| Compound | Space group | Functional | Result |
|---|---|---|---|
| VHSeS | No. 160 | r²SCAN+rVV10 | quadrupole coupling size (H) 0.052 MHz; highest NQR line (H) 0.039 MHz; field gradient Vzz (Se) -6.45 ×10²¹ V/m²; field gradient's asymmetry (Se) 0.00; field gradient Vzz (S) -3.39 ×10²¹ V/m²; field gradient's asymmetry (S) 0.00 |
| BaCa₂MgAu₄ | No. 166 | r²SCAN | quadrupole coupling size (Ca) 3.08 MHz; highest NQR line (Ca) 0.661 MHz; field gradient Vzz (Mg) -0.41 ×10²¹ V/m²; field gradient's asymmetry (Mg) 0.00; quadrupole coupling size (Mg) 1.99 MHz; highest NQR line (Mg) 0.598 MHz |
| Bi₂NiTiO₆ | No. 146 | r²SCAN+U | quadrupole coupling size (Ti) 13.5 MHz; highest NQR line (Ti) 2.89 MHz |
| HfTiMn₂Ir₂Al₂ | No. 115 | r²SCAN | quadrupole coupling size (Ti) 6.06 MHz; highest NQR line (Ti) 1.29 MHz; field gradient Vzz (Mn) -0.38 ×10²¹ V/m²; quadrupole coupling size (Mn) 3.01 MHz; highest NQR line (Mn) 0.839 MHz |
| EuMg(CO3)2 | R-3 | r²SCAN | quadrupole coupling size (O) 7.60 MHz; highest NQR line (O) 2.03 MHz |
| Li₂Cu₂HfS₄ | No. 12 | r²SCAN | quadrupole coupling size (Cu) 4.56 MHz; highest NQR line (Cu) 2.62 MHz; field gradient Vzz (Hf) 8.28 ×10²¹ V/m²; field gradient's asymmetry (Hf) 0.56; quadrupole coupling size (Hf) 675 MHz; highest NQR line (Hf) 140 MHz |
| La₂MgRh₄As₃ | No. 115 | r²SCAN | quadrupole coupling size (Mg) 1.16 MHz; highest NQR line (Mg) 0.349 MHz |
| MnPd₄Al | No. 12 | r²SCAN | quadrupole coupling size (Al) 1.62 MHz; highest NQR line (Al) 0.433 MHz |
| Hf₂TaSn | No. 123 | r²SCAN | quadrupole coupling size (Ta) 2052 MHz; highest NQR line (Ta) 440 MHz; field gradient Vzz (Sn) -1.52 ×10²¹ V/m²; field gradient's asymmetry (Sn) 0.00 |
| BaSrAu₄ | No. 191 | r²SCAN | quadrupole coupling size (Sr) 7.10 MHz; highest NQR line (Sr) 1.18 MHz |
| LaCoCu | No. 14 | r²SCAN | quadrupole coupling size (Co) 24.7 MHz; highest NQR line (Co) 5.29 MHz; field gradient Vzz (Cu) 4.78 ×10²¹ V/m²; field gradient's asymmetry (Cu) 0.35; quadrupole coupling size (Cu) 25.4 MHz; highest NQR line (Cu) 13.0 MHz |
| Cs₂MnNpO₆ | No. 139 | r²SCAN+U | quadrupole coupling size (Mn) 85.9 MHz; highest NQR line (Mn) 25.8 MHz |